Simulation summary

r2SCAN predicts that Ba10Ge7O3 (space group P-6m2) has a λ_dip (reflectance) of 720 nm and a reflectivity at the dip wavelength of 25 %.
r2SCAN+rVV10 shifted to the HSE06 gap gives triclinic C18H12F4MnN2O6 (space group No. 2) a refractive index at 589 nm in a direction 22° from the a axis of 1.57, a refractive index (589 nm, 32° from c) of 1.85 and a principal refractive index at 589 nm (29° from b) of 1.89.
r2SCAN predicts that trigonal Hf36O (space group No. 156) (ISPIN = 1) has a volume of 22.0 Å3/atom.
r2SCAN+rVV10 gives orthorhombic ZrSc3Sb4 (space group No. 65) a stiffness matrix element C44 of 30.2 GPa, a stiffness matrix element C55 of 81.1 GPa and a stiffness matrix element C66 of 30.1 GPa.
r2SCAN gives tetragonal PaRb3F8 (space group No. 139) a principal component of the electric field gradient at the protactinium site of 0.083 ×10²¹ V/m², a Pa quadrupolar asymmetry parameter η_Q of 0.00, a principal component of the electric field gradient at the fluorine site of 5.05 ×10²¹ V/m² and a F quadrupolar asymmetry parameter η_Q of 0.04.
r2SCAN+U+rVV10 gives trigonal CrPbTlCl6 (space group No. 149) a principal component of the electric field gradient at the thallium site of -1.44 ×10²¹ V/m², a Tl quadrupolar asymmetry parameter η_Q of 0.00, a principal component of the electric field gradient at the lead site of 11.0 ×10²¹ V/m², a Pb quadrupolar asymmetry parameter η_Q of 0.01, a principal component of the electric field gradient at the chromium site of 0.026 ×10²¹ V/m² and a Cr quadrupolar asymmetry parameter η_Q of 0.20.
r2SCAN+rVV10 predicts that K2CeTbTe4 (space group P2/m) has a distance between the nearest terbium and tellurium atoms of 3.11 Å, a distance between the nearest cerium and tellurium atoms of 3.19 Å and a distance between the nearest potassium and tellurium atoms of 3.46 Å.
r2SCAN gives orthorhombic Pt6Pd5Nb (space group No. 71) a DOS at the Fermi level (SOC included) of 1.13 per eV per atom.
r2SCAN+rVV10 gives monoclinic CrPt2S6 (space group No. 12) a calculated monolayer bandgap E_g of 0.00 eV and a calculated single-spin-channel gap of an isolated layer of 1.73 eV.
r2SCAN predicts that La6Co13Pb (space group I4/mcm) has a formation energy from the elements of -0.12 eV per atom.
r2SCAN with spin–orbit coupling predicts that holes in rhombohedral perovskite TiHgO3 (space group No. 167) has a S at carrier concentration 1e+18 cm⁻³ and T = 900 K of 798 μV/K, a S at carrier concentration 1e+19 cm⁻³ and T = 900 K of 600 μV/K, a S at carrier concentration 1e+20 cm⁻³ and T = 900 K of 402 μV/K and a S at carrier concentration 1e+21 cm⁻³ and T = 900 K of 213 μV/K.
r2SCAN predicts that LaCoBN (space group P4/nmm) has a 400–700 nm absorption cross section per volume of a sphere in water in the small-particle limit of 17 μm²/μm³ and a 700–1350 nm absorption cross section per volume of a sphere in water in the small-particle limit of 5.3 μm²/μm³.